Simulation summary

crystal & symmetry & method & result \\
\hline
CrTi$_5$ & #65 & PET-OMat-S (machine-learned potential) & unit cell volume (Z = 2) 194.6 Å³ \\
Pt3NiGeSi3 & Pm & PW91 & unit cell volume (Z = 1) 121.8 Å³ \\
CaNa$_2$Se$_2$ & #60 & r2SCAN & unit cell volume 572.8 Å³; number of atoms in the cell 20; volume per atom 28.64 Å³ \\
Pd2CoNi4 & Imm2 & EAM (force field) & unit cell volume (14 atoms) 171.3 Å³ \\
Au$_6$LuY & #25 & r2SCAN+rVV10 & unit cell volume 152.7 Å³; number of formula units Z 1; volume per atom 19.09 Å³ \\
YSi4 & P-3m1 & r2SCAN & unit cell volume 103.3 Å³; number of atoms in the cell 5 \\
BFeTa & #189 & r2SCAN & unit cell volume (9 atoms) 98.73 Å³; volume per atom 10.97 Å³ \\
CaLa$_2$O$_6$Ti & #148 & PBE & unit cell volume (hexagonal axes, 30 atoms) 418.5 Å³; volume per atom 13.95 Å³ \\
Ge$_3$Pb$_3$Sn$_4$ & #160 & rev-vdW-DF2 & unit cell volume (hexagonal axes) 1059 Å³; number of formula units Z 3 \\
Al$_2$InNi$_4$Y & #12 & PBEsol & unit cell volume (16 atoms) 244.2 Å³ \\
Mo2SSe2Te & Pm & r2SCAN+D3(BJ) & unit cell volume 126.7 Å³; number of formula units Z 1 \\
KRhAu3C6N6 & P312 & vdW-DF2 & unit cell volume (17 atoms) 338.9 Å³ \\
Co$_2$Sn$_3$Zr$_3$ & #189 & r2SCAN & unit cell volume 152.0 Å³; number of formula units Z 1 \\
CuIn$_3$Se$_5$ & #43 & r2SCAN & unit cell volume 3930 Å³; number of atoms in the cell 144; volume per atom 27.29 Å³ \\
CNbZr$_2$ & #187 & HSE06 & unit cell volume 138.9 Å³; number of formula units Z 2 \\
GaPdYb & #62 & r2SCAN & unit cell volume 232.7 Å³; number of formula units Z 4; volume per atom 19.39 Å³ \\
Al$_2$Ga$_3$P$_2$Sb$_3$ & #160 & r2SCAN+rVV10 & unit cell volume (hexagonal axes) 751.6 Å³; number of formula units Z 3 \\
CoGe$_2$HfSi$_2$ & #160 & PBEsol & unit cell volume (hexagonal axes) 285.6 Å³; number of atoms in the cell 18 \\
SiO$_2$ (silica) & #33 & r2SCAN & unit cell volume 176.2 Å³; number of formula units Z 4 \\
N$_2$TaZr & #187 & PET-OMat-S (machine-learned potential) & unit cell volume 46.36 Å³; number of atoms in the cell 4 \\
RbLuZnTe2S & Cmcm & r2SCAN+rVV10 & unit cell volume (Z = 4) 702.7 Å³ \\
Ta2CSi & Pmn21 & r2SCAN & unit cell volume (Z = 2) 112.9 Å³; volume per atom 14.11 Å³ \\
Mg$_2$SSeTeZn & #5 & r2SCAN & unit cell volume 621.7 Å³; number of atoms in the cell 24; volume per atom 25.90 Å³ \\
In$_3$NP$_2$ & #156 & LDA & unit cell volume 126.8 Å³; number of atoms in the cell 6 \\
AsNbSbTa & #44 & PET-OMat-S (machine-learned potential) & unit cell volume 157.5 Å³; number of formula units Z 2 \\
Cu2HgGeTe3Se & Cm & r2SCAN & unit cell volume 436.1 Å³; number of atoms in the cell 16 \\
Cu$_2$MgS$_4$Si & #121 & HSE06 & unit cell volume 301.9 Å³; number of atoms in the cell 16; volume per atom 18.87 Å³ \\
Cd3Hg4S4Se3 & R3m & SevenNet-l3i5+D3(BJ) (machine-learned potential) & unit cell volume (hexagonal axes, 42 atoms) 1143 Å³ \\
Hf$_3$Pb$_3$Pd$_2$ & #189 & r2SCAN+SOC & unit cell volume 168.7 Å³; number of atoms in the cell 8; volume per atom 21.09 Å³ \\
AlCoCu & #69 & PBEsol & unit cell volume 297.4 Å³; number of formula units Z 8 \\
Bi$_3$I$_2$O$_4$Tl & #38 & r2SCAN & unit cell volume (Z = 2) 466.4 Å³; volume per atom 23.32 Å³ \\
CeMoC2 & Pnma & PBE & unit cell volume (Z = 4) 216.6 Å³ \\